Q: What does r2SCAN + spin-orbit coupling give for YSeI (Pmmn)?
A: The spin splitting ΔEVB is 0.00 meV, the valence-band spin-splitting coefficient α is 0.00 eV Å, the spin splitting ΔCB is 0.00 meV and the spin-splitting parameter α of the conduction band is 0.00 eV Å.

Task: estimate the r2SCAN + spin-orbit coupling result for rhombohedral Li3FeCuH6 (R-3m, no. 166).
Answer: spin splitting ΔEVB 0.00 meV, valence-band spin-splitting coefficient α 0.00 eV Å, spin splitting ΔCB 0.00 meV and spin-splitting parameter α of the conduction band 0.00 eV Å

Task: estimate the r2SCAN + spin-orbit coupling result for rhombohedral Rb2MgHf2O6 (R-3, no. 148).
Answer: spin splitting ΔEVB 0.00 meV, valence-band spin-splitting coefficient α 0.00 eV Å, spin splitting ΔCB 0.00 meV and spin-splitting parameter α of the conduction band 0.00 eV Å

Q: What does r2SCAN + spin-orbit coupling give for orthorhombic ZnBeSe2 (Pmn2_1, no. 31)?
A: The spin splitting ΔEVB is 0.00 meV, the valence-band spin-splitting coefficient α is 0.11 eV Å and the spin splitting ΔCB is 0.00 meV.

Q: What does r2SCAN + spin-orbit coupling give for Ga2S3 (Cm)?
A: The spin splitting ΔEVB is 0.00 meV and the spin splitting ΔCB is 0.00 meV.

Q: What does r2SCAN + spin-orbit coupling give for C8H14O10 (P21/c)?
A: The spin splitting ΔEVB is 0.00 meV, the valence-band spin-splitting coefficient α is 0.00 eV Å, the spin splitting ΔCB is 0.00 meV and the spin-splitting parameter α of the conduction band is 0.00 eV Å.

Q: What does r2SCAN + spin-orbit coupling give for tetragonal ordered Ba0.2Sr0.8Te (I4/mmm, no. 139)?
A: The spin splitting ΔEVB is 0.00 meV, the valence-band spin-splitting coefficient α is 0.00 eV Å, the spin splitting ΔCB is 0.00 meV and the spin-splitting parameter α of the conduction band is 0.00 eV Å.

Q: What does r2SCAN + spin-orbit coupling give for C8H8Cl2N4Pd (P-1)?
A: The spin splitting ΔEVB is 0.00 meV, the valence-band spin-splitting coefficient α is 0.00 eV Å, the spin splitting ΔCB is 0.00 meV and the spin-splitting parameter α of the conduction band is 0.00 eV Å.

Task: estimate the r2SCAN + spin-orbit coupling result for orthorhombic Cs8Bi2Te (Immm, no. 71).
Answer: spin splitting ΔEVB 0.00 meV, valence-band spin-splitting coefficient α 0.00 eV Å, spin splitting ΔCB 0.00 meV and spin-splitting parameter α of the conduction band 0.00 eV Å

Q: What does r2SCAN + spin-orbit coupling give for PTeCl9 (Ima2)?
A: The spin splitting ΔEVB is 3 meV and the spin splitting ΔCB is 0.00 meV.

Task: estimate the r2SCAN + spin-orbit coupling result for struvite-type TlMgPO4·6H2O.
Answer: spin splitting ΔEVB 2 meV and spin splitting ΔCB 0.00 meV

Q: What does r2SCAN + spin-orbit coupling give for orthorhombic CaGa2Se4 (Fddd, no. 70)?
A: The spin splitting ΔEVB is 0.00 meV, the valence-band spin-splitting coefficient α is 0.00 eV Å, the spin splitting ΔCB is 0.00 meV and the spin-splitting parameter α of the conduction band is 0.00 eV Å.

Q: What does r2SCAN + spin-orbit coupling give for LiSb3O4I2 (Amm2)?
A: The spin splitting ΔEVB is 8 meV, the spin splitting ΔCB is 150 meV and the spin-splitting parameter α of the conduction band is 1.7 eV Å.

Q: What does r2SCAN + spin-orbit coupling give for tetragonal TlInPo2 (I4/mcm, no. 140)?
A: The spin splitting ΔEVB is 0.00 meV, the valence-band spin-splitting coefficient α is 0.00 eV Å, the spin splitting ΔCB is 0.00 meV and the spin-splitting parameter α of the conduction band is 0.00 eV Å.

Task: estimate the r2SCAN + spin-orbit coupling result for rhombohedral K3Cu3P2 (R-3m, no. 166).
Answer: spin splitting ΔEVB 0.00 meV, valence-band spin-splitting coefficient α 0.00 eV Å, spin splitting ΔCB 0.00 meV and spin-splitting parameter α of the conduction band 0.00 eV Å

Task: estimate the r2SCAN + spin-orbit coupling result for monoclinic Th2CCl3 (C2/m, no. 12).
Answer: spin splitting ΔEVB 0.00 meV, valence-band spin-splitting coefficient α 0.00 eV Å, spin splitting ΔCB 0.00 meV and spin-splitting parameter α of the conduction band 0.00 eV Å